DFT results

chalcopyrite GaCuSe2 (space group I-42d) (using the r²SCAN-relaxed structure) was studied in DD-r2SCANH with spin-orbit coupling, where its computed E_g (direct) equals 1.20 eV. Measurements on GaCuSe2 (I-42d) find a band gap of 1.68 eV (chalcopyrite, 300 K).